When ReCa$_{3}$H$_{7}$ [#194] is calculated with r²SCAN, the energy of formation is -0.56 eV/atom.

When chalcostibite CuSbS2 [Pnma] is calculated with r2SCAN+rVV10 and r2SCAN, the hole Frohlich coupling is 1.58, the hole polaron binding is 36 meV, the hole polaron mass is 4.3 m_e and the mean longitudinal polar phonon is 23 meV.

We ran r2SCAN + SOC on holes in CoSbP [#14] (remark: The undoped crystal's own electrons and holes change the coefficient by 10 μV/K or more up to 10¹⁸ per cm³ at 300 K, up to 10¹⁹ at 600 K and up to 10²⁰ at 900 K, and the second set's often at heavier doping and lower temperature too. Those values hang on the gap, and on giving electrons and holes the same relaxation time. r2SCAN usually makes a gap too narrow. HSE06 gives these bands a gap of 0.28 eV) and found that its Seebeck coefficient at 300 K (doping 1e+18 per cm³) is 358 μV/K, its Seebeck coefficient at 300 K (doping 1e+19 per cm³) is 268 μV/K, its Seebeck coefficient at 300 K (doping 1e+20 per cm³) is 107 μV/K and its Seebeck coefficient at 300 K (doping 1e+21 per cm³) is 32 μV/K.

We ran HSE on Ag$_{4}$CaF$_{6}$ [#1] and found that its calculated band gap is 2.43 eV.

We ran HSE on rutile-type RuO$_{2}$ (remark: without LO-TO splitting) and found that its top optical phonon is 716 cm-1. In the lab, it shows a highest zone-centre phonon of 716 cm⁻¹ (rutile, single crystal, B2g, highest of Raman-active modes only, Raman scattering).

When La2Fe2C3 [C2/m] is calculated with r²SCAN, the shear modulus is 52.8 GPa, the Young's modulus is 135 GPa, the Poisson ratio is 0.28, the density is 6.79 g/cm³, the hydrostatic bulk modulus is 101 GPa and the universal anisotropy index is 0.94.

When Sr5Pa5O18 [P-1] is calculated with HSE, the sizes of the largest moments within atomic spheres (O) is 0.30 μB and the sizes of the largest moments within atomic spheres (Pa) is 0.11 μB.

We ran r2SCAN+rVV10 on the (100) surface of Hg2Cd3SeS4 [I-4m2] and found that its surface energy is 0.47 J/m2.

When RuY$_{6}$Te$_{2}$ [#189] is calculated with r2SCAN+rVV10, the unscreened plasma energy of free electrons is 1.71 eV, the least unscreened plasma energy over polarisations is 1.66 eV, the lowest plasmon is 13.92 eV, the sunlight absorbed by an opaque piece is 47 %, the daylight through a 10 nm film is 32 % and the width of hyperbolic range is 0.00 eV.

When Au$_{5}$CuPd [#65] is calculated with r²SCAN, the plasma frequency is 6.70 eV, the rms Fermi velocity is 10.2 ×10⁵ m/s, the resistivity times mean free path is 11.6 ×10⁻¹⁶ Ω m², the lowest plasma frequency is 6.17 eV, the highest plasma frequency is 7.29 eV and the resistivity times mean free path along best axis is 10.3 ×10⁻¹⁶ Ω m².

We ran GGA-PBEsol on L10 NiCo and found that its plasma energy (carriers by spin, majority) is 5.5 eV, its states at Fermi level (carriers by spin, majority) is 0.15 per eV per atom, its electron phonon coupling lambda (carriers by spin, majority) is 0.062, its transport electron phonon coupling (carriers by spin, majority) is 0.061, its plasma energy (carriers by spin, minority) is 4.2 eV and its states at Fermi level (carriers by spin, minority) is 0.87 per eV per atom.

We ran r²SCAN on Sc3RhC4 [C2/m] and found that its shear modulus is 126 GPa, its Young's modulus is 309 GPa, its Poisson ratio is 0.23, its density is 5.12 g/cm³, its hydrostatic bulk modulus is 187 GPa and its universal anisotropy index is 0.06.

When IrPd2Sb3 [Pnma] (slab: large) is calculated with RPBE, the adsorption energy of H by RPBE is -0.23 eV and the adsorption energy of H less that of S by RPBE is 0.03 eV.

We ran r2SCAN-L on zinc at the copper position (Zn$_{Cu}$) in CuSiO$_{3}$ [#51] (on 1 of 8 sublattice sites) (remark: not the ground state) and found that its calculated gap between filled and empty levels is 0.931 eV.

We ran r²SCAN on Pd$_{2}$CoTi [#123] and found that its interband ε2 (0.5 eV) is 25, its interband ε2 (0.75 eV) is 24, its interband ε2 (1 eV) is 27, its interband ε2 (1.25 eV) is 40, its interband ε2 (1.5 eV) is 45 and its interband ε2 (2 eV) is 48.

When Nb$_{3}$VP$_{6}$O$_{24}$ [#1] is calculated with r2SCAN+U, the mean electron mass is 7.00 m_e.

When the cubic ZnS (110)/RuS$_{2}$ (100) interface is calculated with r2SCAN+rVV10, the work of separation is 0.776 J/m², the shortest distance across is 2.34 Å and the interface dipole is 0.269 eV.

We ran r2SCAN+U on YNiBO4 [P-3m1] and found that its largest atomic moment is 1.79 μB, its magnetisation is 0.00 T and its lead of parallel spins over the best other order is -1 meV per magnetic atom.

We ran r²SCAN on Os$_{2}$SrP$_{2}$ [#139] and found that its mean Bader basin volume (Sr) is 18.5 Å³, its mean Bader basin volume (Os) is 18.9 Å³ and its mean Bader basin volume (P) is 18.6 Å³.

We ran r2SCAN+rVV10 on HgK$_{2}$Se$_{2}$ [#12] and found that its electron density of states mass is 0.46 m_e, its effective density of conduction states at 300 K is 7.8e+18 per cm³, its distance to the next conduction band is 2.16 eV, its hole mass is 1.8 m_e, its hole density of states mass is 2.0 m_e and its effective density of valence states at 300 K is 6.9e+19 per cm³.

We ran GFN1-xTB (tight binding) on ordered In$_{0.75}$Ga$_{0.25}$N [#6] and found that its lowest optical phonon at the zone centre (negative if imaginary) is 67.47 cm⁻¹.

When ordered AlP$_{0.25}$As$_{0.75}$ [#156] is calculated with GGA-PBEsol, the lowest optical phonon at the zone centre (negative if imaginary) is 57.40 cm⁻¹, the mean electronic relative permittivity is 9.209, the mean lattice thermal conductivity at 300 K is 40.05 W/(m K), the lattice thermal conductivity across the c axis at 300 K is 44.49 W/(m K), the lattice thermal conductivity along the c axis at 300 K is 31.18 W/(m K) and the mean lattice thermal conductivity at 300 K with a single isotope of each element is 40.05 W/(m K).

We ran r²SCAN on Fe2Pd7 [Fmmm] and found that its volume is 14.5 Å³/atom.

We ran r²SCAN on Mg2PSe [Cm] and found that its energy above hull is 105 meV/atom, its cohesive energy is 3.32 eV/atom and its density is 2.72 g/cm³.